When MgYScIn (space group F-43m) is calculated with PET-OMAD-S (machine-learned potential) (remark: without LO-TO splitting), the highest zone-center phonon is 232 cm⁻¹.
When NaLaPd2In4 (space group Amm2) is calculated with r²SCAN, the interband ε2 (0.5 eV) is 72, the interband ε2 (0.75 eV) is 51, the interband ε2 (1 eV) is 35, the interband ε2 (1.25 eV) is 29, the interband ε2 (1.5 eV) is 23 and the interband ε2 (2 eV) is 17.
We ran SevenNet-l3i5 (machine-learned potential) on CaLa2Te3 (space group P-3m1) and found that its lowest optical phonon at the zone centre (negative if imaginary) is 54.38 cm⁻¹.
When Ti2Ru3As2 (space group R3m) is calculated with r²SCAN + SOC (remark: The undoped crystal's own electrons and holes change the coefficient by 10 μV/K or more up to 10¹⁸ per cm³ at 600 K and up to 10¹⁹ at 900 K, and the second set's often at heavier doping and lower temperature too. Those values hang on the gap, and on giving electrons and holes the same relaxation time. r2SCAN usually makes a gap too narrow. HSE06 gives these bands a gap of 0.86 eV), the undoped Seebeck coefficient (300 K) is 173 μV/K, the undoped Seebeck coefficient (600 K) is 115 μV/K and the undoped Seebeck coefficient (900 K) is 148 μV/K.
When conduction electrons in SrB2S4 (space group P21/c) is calculated with HSE06 + SOC, the Seebeck coefficient at 900 K (doping 1e+18 per cm³) is -742 μV/K, the Seebeck coefficient at 900 K (doping 1e+19 per cm³) is -544 μV/K, the Seebeck coefficient at 900 K (doping 1e+20 per cm³) is -346 μV/K and the Seebeck coefficient at 900 K (doping 1e+21 per cm³) is -151 μV/K.
We ran r²SCAN on Ta2Tc (space group I4/mmm) and found that its mean Bader basin volume (Ta) is 15.7 Å³ and its mean Bader basin volume (Tc) is 18.4 Å³.
When Ni2VAl (space group Fm-3m) is calculated with r²SCAN, the unscreened plasma energy of free electrons is 3.56 eV, the lowest plasmon is 4.86 eV, the width of clear window above plasmon is 0.00 eV, the sunlight absorbed by an opaque piece is 45 %, the daylight through a 10 nm film is 15 % and the mean interband ε2 from 800 to 2500 nm is 31.
We ran r²SCAN on B2 LiMg and found that its mean Bader charge (Li) is 0.83 e and its mean Bader charge (Mg) is -0.83 e.
When the Li interstitial in Nd(IO3)3 (space group P21/c) (in equilibrium with the competing phases the host would decompose into) is calculated with r²SCAN with HSE06 band edges (remark: further charges may be stable), the formation energy with Fermi level in mid gap is 1.18 eV.
When C14H18BrNO3 (space group P-1) is calculated with r²SCAN+rVV10 shifted to the HSE06 gap, the refractive index at long wavelengths is 1.69, the electronic permittivity is 2.85, the refractive index at 589 nm is 1.73, the birefringence at long wavelengths is 0.279, the birefringence at 589 nm is 0.320 and the Abbe number is 24.
We ran HSE06 + SOC on free holes in AgHgSbSe2 (space group P21/m) and found that its Seebeck coefficient at 600 K (doping 1e+19 per cm³) is 231 μV/K, its Seebeck coefficient at 600 K (doping 1e+20 per cm³) is 112 μV/K and its Seebeck coefficient at 600 K (doping 1e+21 per cm³) is 69 μV/K.
When Mn3Ti3S8 (space group R-3m) is calculated with r²SCAN, the formation energy is -1.36 eV per atom.
When Mg10Zn3Ga3 (space group P-62m) is calculated with r²SCAN, the field gradient Vzz (Zn) is 2.34 ×10²¹ V/m², the field gradient's asymmetry (Zn) is 0.14, the quadrupole coupling size (Zn) is 6.90 MHz, the highest NQR line (Zn) is 2.06 MHz, the field gradient Vzz (Ga) is 5.93 ×10²¹ V/m² and the field gradient's asymmetry (Ga) is 0.58.
When TaNb4W4 (space group I4/mmm) is calculated with r²SCAN, the field gradient Vzz (Ta) is -0.92 ×10²¹ V/m², the field gradient's asymmetry (Ta) is 0.00, the quadrupole coupling size (Ta) is 70.2 MHz, the highest NQR line (Ta) is 15.1 MHz, the field gradient Vzz (Nb) is -1.11 ×10²¹ V/m² and the field gradient's asymmetry (Nb) is 0.21.
When D019 WCo3 ((10-10) biaxial strain, ε = +1.5%) is calculated with CHGNet 0.3.0 (machine-learned potential), the lowest optical phonon at the zone centre (negative if imaginary) is 80.21 cm⁻¹.
We ran GGA-PBEsol on MgCd3S4 (space group P3m1) (+3% uniaxial strain along [0001]) and found that its lowest optical phonon at the zone centre (negative if imaginary) is 35.39 cm⁻¹, its mean electronic relative permittivity is 5.641 and its long-wavelength refractive index (mean over directions) is 2.375.
When a chemically disordered alloy of Mg1.25Zn0.75PN3 (space group Cmc21) is calculated with r²SCAN, the volume is 10.7 Å³ per atom.
When Ba2As (space group Cmc21) is calculated with r²SCAN+rVV10, the hole mass (along c) is 1.2 m_e, the hole mass (along a) is 2.3 m_e and the hole mass (along b) is 7.0 m_e.
When CaBi2Se4 (space group R-3m) is calculated with Boltzmann equation in r²SCAN+rVV10, the share of the lattice thermal conductivity that is tunnelling between modes at 300 K by the Boltzmann equation in r2SCAN is 5.99 %, the ratio of the best direction's lattice thermal conductivity to the worst's at 300 K by the Boltzmann equation in r2SCAN is 3.44, the lattice thermal conductivity in its worst direction at 300 K by the Boltzmann equation in r2SCAN is 0.92 W/(m K), the mean width of the phonons, as a share of their frequency, at 300 K by the Boltzmann equation in r2SCAN is 2.32 % and the mean lattice thermal conductivity at 300 K by the Boltzmann equation in r2SCAN is 2.41 W/(m K).
We ran r²SCAN on Sc5Pd4Pt5ZnSn4 (space group I-4) and found that its formation energy is -0.97 eV per atom.
We ran r²SCAN on LaRuSi2 (space group P21/m) and found that its rms displacement along one axis at 0 K (La) is 0.034 Å, its rms displacement along one axis at 0 K (Ru) is 0.033 Å and its rms displacement along one axis at 0 K (Si) is 0.049 Å.
We ran r²SCAN on YMg4Ni (space group Pmma) and found that its resistivity times mean free path along worst axis is 33.3 ×10⁻¹⁶ Ω m².
We ran r²SCAN+rVV10 on Fr2Ga2As2Se (space group C2/m) and found that its distance to the next valence band is 0.17 eV.
We ran r²SCAN on Pb5HgSe6 (space group C2/m) ((001) biaxial strain, ε = +0.75%) and found that its theoretical smallest direct gap is 1.069 eV.
We ran r²SCAN on CaBiRuO6 (space group P-31c) (evaluated at temperature T = 600 K) and found that its lattice thermal conductivity is 2.6 W/(m K), its isotopically pure lattice thermal conductivity is 2.6 W/(m K), its lattice thermal conductivity in 100 nm grains is 2.1 W/(m K), its lattice thermal diffusivity is 0.93 mm²/s, its isochoric heat capacity is 2.82 MJ/(m³ K) and its heat capacity weighted anharmonic linewidth percent of frequency is 3.6.
We ran r²SCAN with HSE06 band edges on O incorporated on the F sublattice in ZnRhF5 (space group C2/c) (4e site (0, 0.12, 0.25)) (remark: further charges may be stable) and found that its emission width at 300 K (hole capture at charge -1) is 0.52 eV.
When NbInSb (space group Fddd) is calculated with r²SCAN, the states at the Fermi level is 0.48 per eV per atom.
We ran r²SCAN+rVV10 on CdZn2TeSe2(010) surface (space group Cc) and found that its surface energy is 0.44 J/m².
We ran r²SCAN on ErPd2Ge (space group Pnma) and found that its quadrupole coupling size (Ge) is 25.2 MHz and its highest NQR line (Ge) is 4.08 MHz.
We ran r²SCAN+U on SrAg2NiF6 (space group P21/c) and found that its energy above hull is 62 meV/atom and its density is 5.48 g/cm³.
We ran r²SCAN on KAlTe2 (space group C2) (using the KAlSe2 cell parameters) and found that its lowest optical phonon at the zone centre (negative if imaginary) is 34.49 cm⁻¹, its mean electronic relative permittivity is 4.715 and its long-wavelength refractive index (mean over directions) is 2.171.
When ZrPdHg2 (space group P4/mmm) is calculated with GGA-PBEsol, the theoretical band gap is 0.00 eV.